rock-salt zirconium monoxide (Fm-3m) was studied in LDA, where its volume of the unit cell (8 atoms) equals 90.86 Å³.
Within r2SCAN, Zr2Co3CuSn2 (P-4m2) is found to have a unit cell volume (Z = 1) of 125.0 Å³.